Simulation summary

Q: What does PET-OMat-S+D3(BJ) (machine-learned potential) give for tetragonal Hf2Pd2GaBi (P-4m2) (remark: without LO-TO splitting)?
A: The highest zone-center phonon frequency is 196 cm⁻¹.